DFT results

At the r²SCAN+rVV10 level, tetragonal RuRh₄Ti₅ (space group P4/mmm) shows a volume of the conventional unit cell of 145.4 Å³ and a number of atoms in the cell of 10.
According to PBEsol, monoclinic SrCa₂Cd₃Se₆ (space group C2) has a volume of the conventional unit cell (Z = 2) of 589.9 Å³.
At the GFN1-xTB (tight binding) level, trigonal Ge₅C₃ (space group P3m1) shows a volume of the conventional unit cell (Z = 1) of 127.7 Å³.
According to r2SCAN, La2YCuO5 (space group Pmmm) has a volume of the conventional unit cell of 144.5 Å³ and a number of formula units Z of 1.
According to r2SCAN, Mn3Co2 (space group R-3m) has a volume of the conventional unit cell (hexagonal axes) of 184.9 Å³, a number of formula units Z of 3 and a volume per atom of 12.33 Å³.
According to PBEsol, orthorhombic NbWPtCu (space group Pmm2) has a volume of the conventional unit cell of 59.19 Å³ and a number of atoms in the cell of 4.
According to PBE+U, Gd2Fe12P7 (space group P-6) has a volume of the conventional unit cell of 255.6 Å³ and a number of atoms in the cell of 21.
At the PET-OMat-S (machine-learned potential) level, EuAl4 (space group I4/mmm) shows a volume of the conventional unit cell (Z = 2) of 212.7 Å³.
According to r2SCAN, tetragonal Cs₂RbAgF₄ (space group I4/mmm) has a volume of the conventional unit cell of 370.2 Å³ and a number of atoms in the cell of 16.
According to HSE06, orthorhombic In₄AsP₃ (space group Amm2) has a volume of the conventional unit cell of 421.8 Å³ and a number of atoms in the cell of 16.
At the PBEsol level, monoclinic TiNbCN (space group Cm) shows a volume of the conventional unit cell of 244.8 Å³ and a number of atoms in the cell of 24.
At the PBEsol level, tetragonal YCrO₄ (space group I4₁/amd) shows a volume of the conventional unit cell (Z = 4) of 311.3 Å³ and a volume per atom of 12.97 Å³.
According to r2SCAN, trigonal Ba₂NiCoO₆ (space group P-3m1) has a volume of the conventional unit cell (10 atoms) of 132.5 Å³.
According to r2SCAN, monoclinic Zn₂SnGeN₄ (space group Pc) has a volume of the conventional unit cell of 198.7 Å³, a number of formula units Z of 2 and a volume per atom of 12.42 Å³.
According to PBEsol, orthorhombic Hf₃Pt₃In₂Sb (space group Imm2) has a volume of the conventional unit cell of 379.3 Å³, a number of formula units Z of 2 and a volume per atom of 21.07 Å³.
At the PBE level, hexagonal AlSb (space group P6₃/mmc) shows a volume of the conventional unit cell of 115.8 Å³ and a number of formula units Z of 2.
According to rVV10, rhombohedral InGaSSe (space group R3m) has a volume of the conventional unit cell (hexagonal axes) of 631.9 Å³ and a number of formula units Z of 6.
According to r2SCAN, NbNi2 (space group Fd-3m) has a volume of the conventional unit cell (Z = 8) of 304.9 Å³.
At the r²SCAN+rVV10 level, ZnGaSbTe (space group P1) shows a volume of the conventional unit cell (12 atoms) of 340.7 Å³ and a volume per atom of 28.39 Å³.
At the r²SCAN0 level, orthorhombic CsCeCdSe₃ (space group Cmcm) shows a volume of the conventional unit cell of 815.8 Å³ and a number of formula units Z of 4.
According to LDA, rhombohedral Cd₃HgS₃Se (space group R3m) has a volume of the conventional unit cell (hexagonal axes) of 598.1 Å³ and a number of formula units Z of 3.
At the r2SCAN level, rhombohedral Cu₆Sn (space group R-3m) shows a volume of the conventional unit cell (hexagonal axes, 21 atoms) of 272.4 Å³.
At the Stillinger-Weber (force field) level, orthorhombic CdHg₂ZnS₄ (space group Amm2) shows a volume of the conventional unit cell of 378.5 Å³ and a number of formula units Z of 2.
According to r2SCAN, triclinic Mg₄Sn₄O₁₁ (space group P1) has a volume of the conventional unit cell (19 atoms) of 217.4 Å³.